Task: estimate the HSE06 result for Cs$_{4}$Sb$_{2}$O$_{5}$ (Cm).
Answer: computed band gap 3.81 eV